LiAuAl2S4 (I-4); DFT (PBEsol); unit cell volume (Z = 2) 318.4 Å³
La2Ir4GaGe3 (P-4m2); DFT (r2SCAN); unit cell volume 187.0 Å³; number of formula units Z 1; volume per atom 18.70 Å³
orthorhombic Ca₂MgZnGa₄Al₂ (C222, orthorhombic); hybrid DFT (HSE06); cell volume 407.1 Å³; number of formula units Z 2
orthorhombic lead zirconium tin oxide (Pb₂ZrSnO₆) (Fmm2, orthorhombic); PET-OMAD-S+D3(BJ) (machine-learned potential); unit cell volume 549.3 Å³; number of formula units Z 4; volume per atom 13.73 Å³
orthorhombic copper palladium scandium oxide (CuPdScO₄) (Imma, orthorhombic); DFT (r2SCAN); unit cell volume (Z = 4) 321.4 Å³
orthorhombic potassium platinum selenide (K₂PtSe₂) (Immm, orthorhombic); DFT (PBE); unit cell volume 280.5 Å³; number of atoms in the cell 10
Rb2PdCl4 (P4/mmm); r²SCAN+rVV10; volume of the unit cell (7 atoms) 219.5 Å³; volume per atom 31.35 Å³
hexagonal Zr₁₀Al₃Sn₃ intermetallic (P6̄2m, hexagonal); DFT (PBE); volume of the conventional unit cell 351.7 Å³; number of formula units Z 1
TiNbCo6 (P-6m2); DFT (r2SCAN) (remark: doubtful); unit-cell volume (8 atoms) 93.91 Å³
orthorhombic titanium vanadium silicide (TiVSi₄) (F222, orthorhombic); MACE-MPA-0 (machine-learned potential); unit cell volume (24 atoms) 317.3 Å³
triclinic Ge₄S₇O (P1, triclinic); SevenNet-0 (machine-learned potential); unit cell volume (12 atoms) 287.6 Å³; volume per atom 23.97 Å³
Cd3Zn5S6Te2 (P3m1); DFT (PBEsol); cell volume V 373.5 Å³; number of atoms in the cell 16